1. Sr₂HfTiO₆ (P4/mmm, no. 123): PBE unit cell volume 132.5 Å³, number of formula units Z 1